Calculated properties

Sc2Ti2ReAl3 in I-4m2 | PBEsol+DMFT | maximum long-time d-shell magnetic moment in the paramagnetic phase 0.115 μ_B | max. instantaneous d moment 1.639 μ_B | quasiparticle mass enhancement 1.135
ordered Zn0.375Hg0.625S in Pm | HSE06 | calculated minimum direct band gap 1.213 eV
NaH(100) (Fm-3m) with a ScAlCO(01-12) (R-3m) overlayer | r2SCAN+rVV10 | ideal work of separation 0.97 J/m2 | minimum distance across the interface d_min 1.76 Å | interfacial dipole shift 1.12 eV
Ca2Ni3Ge in R-3m | r²SCAN | σ_abs/V for a small spherical nanoparticle in water at λ = 400–700 nm 28 μm²/μm³ | σ_abs/V for a small spherical nanoparticle in water at λ = 700–1350 nm 4.6 μm²/μm³
Ca2Pd5In in I4/mmm | r²SCAN | electric field gradient V_zz at Ca -0.24 ×10²¹ V/m² | η_Q(Ca) 0.32 | abs(C_Q) for Ca 0.240 MHz | highest-frequency Ca NQR line 0.051 MHz | electric field gradient V_zz at In -1.94 ×10²¹ V/m² | η_Q(In) 0.00
In2Te2Se in I41md | r2SCAN+rVV10 | electric field gradient V_zz at In -9.18 ×10²¹ V/m² | η_Q(In) 0.33 | abs(C_Q) for In 171 MHz | highest-frequency In NQR line 28.3 MHz | electric field gradient V_zz at Te -15.5 ×10²¹ V/m² | η_Q(Te) 0.07
RuPd3Al4 in P4/mmm | r²SCAN | resistivity × MFP, worst axis 17.4 ×10⁻¹⁶ Ω m²
Hf2RhGa3 in P63/mmc | r²SCAN (remark: metallic, and in good metals electrons carry most of the heat) | bulk/shear modulus ratio 2.33 | speed of sound (longitudinal) 4.53 km s⁻¹ | sound velocity v_T (shear mode) 2.36 km s⁻¹ | Debye velocity 2.65 km s⁻¹ | Debye temperature θ_D 308 K | amorphous limit of the lattice thermal conductivity 0.79 W/(m·K)